Computed values

Q: What does r2SCAN+rVV10 and r2SCAN give for Ag<sub>2</sub>(NH<sub>3</sub>)<sub>4</sub>SO<sub>4</sub> in P-42<sub>1</sub>c, No. 114 (remark: signs depend on the cell's orientation)?
A: The piezoelectric matrix element d<sub>14</sub> (strain-charge form) is 3.3 pC/N and the piezoelectric matrix element d<sub>36</sub> (strain-charge form) is 2.9 pC/N.

Q: What does r²SCAN give for Zn<sub>2</sub>MoO<sub>4</sub>(TeO<sub>3</sub>) in P2<sub>1</sub>, No. 4 (remark: signs depend on the cell's orientation)?
A: The piezoelectric matrix element d<sub>14</sub> (strain-charge form) is 11.6 pC/N, the piezoelectric matrix element d<sub>16</sub> (strain-charge form) is -3.7 pC/N, the piezoelectric matrix element d<sub>21</sub> (strain-charge form) is 1.1 pC/N, the piezoelectric matrix element d<sub>22</sub> (strain-charge form) is -6.8 pC/N, the piezoelectric matrix element d<sub>23</sub> (strain-charge form) is 3.3 pC/N and the piezoelectric matrix element d<sub>25</sub> (strain-charge form) is 9.7 pC/N.

Task: estimate the r2SCAN+rVV10 and r2SCAN result for AgMg<sub>2</sub>GaTe<sub>4</sub> in I-42m, No. 121 (remark: signs depend on the cell's orientation).
Answer: piezoelectric matrix element d<sub>14</sub> (strain-charge form) -5.4 pC/N and piezoelectric matrix element d<sub>36</sub> (strain-charge form) -2.7 pC/N

Q: What does r2SCAN+U and HSE06 give for Sr2Fe2O5 in Ima2 (remark: signs depend on the cell's orientation)?
A: The piezoelectric matrix element d<sub>15</sub> (strain-charge form) is -7.7 pC/N, the piezoelectric matrix element d<sub>24</sub> (strain-charge form) is -1.1 pC/N, the piezoelectric matrix element d<sub>31</sub> (strain-charge form) is -5.7 pC/N, the piezoelectric matrix element d<sub>32</sub> (strain-charge form) is 1.2 pC/N and the piezoelectric matrix element d<sub>33</sub> (strain-charge form) is 3.5 pC/N.

Q: What does r2SCAN+rVV10 and r2SCAN give for BiScSe3 in R3m (remark: signs depend on the cell's orientation)?
A: The piezoelectric matrix element d<sub>15</sub> (strain-charge form) is 13.2 pC/N, the piezoelectric matrix element d<sub>22</sub> (strain-charge form) is 9.9 pC/N, the piezoelectric matrix element d<sub>31</sub> (strain-charge form) is 2.2 pC/N and the piezoelectric matrix element d<sub>33</sub> (strain-charge form) is 12.9 pC/N.

Q: What does r²SCAN give for Cu<sub>2</sub>CdGeSe<sub>2</sub>S<sub>2</sub> in C2, No. 5 (remark: signs depend on the cell's orientation)?
A: The piezoelectric matrix element d<sub>14</sub> (strain-charge form) is -0.5 pC/N, the piezoelectric matrix element d<sub>16</sub> (strain-charge form) is 2.8 pC/N, the piezoelectric matrix element d<sub>21</sub> (strain-charge form) is 1.9 pC/N, the piezoelectric matrix element d<sub>22</sub> (strain-charge form) is 0.7 pC/N, the piezoelectric matrix element d<sub>23</sub> (strain-charge form) is -2.5 pC/N and the piezoelectric matrix element d<sub>25</sub> (strain-charge form) is -1.3 pC/N.

Task: estimate the r2SCAN+U and HSE06 result for NiSc2TiO6 in R3 (remark: signs depend on the cell's orientation).
Answer: piezoelectric matrix element d<sub>11</sub> (strain-charge form) -0.4 pC/N, piezoelectric matrix element d<sub>14</sub> (strain-charge form) 1.9 pC/N, piezoelectric matrix element d<sub>15</sub> (strain-charge form) -4.1 pC/N, piezoelectric matrix element d<sub>22</sub> (strain-charge form) -0.3 pC/N, piezoelectric matrix element d<sub>31</sub> (strain-charge form) 0.4 pC/N and piezoelectric matrix element d<sub>33</sub> (strain-charge form) -6.4 pC/N